Calculated properties

Compound  Space group  Theory  Remark  Result
orthorhombic Co2B (dicobalt boride)  Fddd  r²SCAN  -  magnetic moment 2.71 μB/formula unit
monoclinic TiV3O8  Cm  r²SCAN  -  net magnetic moment 3.0 μB per formula unit
tetragonal FeCuSn4  I4/mcm  r²SCAN  -  net magnetic moment 0.00 μB/formula unit
tetragonal Ca2SbCl  I41/amd  r2SCAN+rVV10  -  magnetic moment 0.00 μB per formula unit
tetragonal Mn2AlAu  P4/mmm  r²SCAN  another spin order may be lower  magnetic moment 6.89 μB per formula unit
monoclinic NaLaPt2O6  P21/m  r²SCAN  -  magnetic moment per formula unit 0.00 μB
rhombohedral Sn2SeS  R3m  HSE  -  magnetic moment 0.00 μB per formula unit
YSc2ZrO  P4/mmm  r²SCAN  -  total magnetic moment per formula unit 1.07 μB